DFT results

Q: What does r2SCAN+SOC give for YScAuAg (space group P4mm)?
A: The cell volume V is 85.49 Å³ and the number of formula units Z is 1.

Task: estimate the SevenNet-l3i5 (machine-learned potential) result for ordered Cd0.5Hg0.5S (space group R3m, rhombohedral).
Answer: cell volume V (hexagonal axes, 12 atoms) 320.4 Å³

Q: What does r2SCAN+U give for K2RaU2O7 (space group I4/mmm, tetragonal)?
A: The unit cell volume is 429.1 Å³, the number of formula units Z is 2 and the volume per atom is 17.88 Å³.

Task: estimate the HSE12s result for Y4NS3 (space group I4/mmm, tetragonal).
Answer: conventional cell volume 310.5 Å³, number of formula units Z 2 and volume per atom 19.41 Å³

Task: estimate the r²SCAN result for Ge3O3N2 (space group Cmc21, orthorhombic).
Answer: cell volume V (Z = 4) 336.3 Å³ and volume per atom 10.51 Å³

Q: What does GGA-PBE give for CaHfSiO5 (space group P-1, triclinic)?
A: The volume of the conventional unit cell (16 atoms) is 208.6 Å³.

Task: estimate the MACE-MPA-0 (machine-learned potential) result for Mn4Co8Zn3In (space group Pm-3m, cubic).
Answer: unit-cell volume 197.0 Å³, number of formula units Z 1 and volume per atom 12.31 Å³

Q: What does r²SCAN give for Ta4BeB3 (space group Amm2, orthorhombic)?
A: The cell volume (Z = 2) is 185.3 Å³.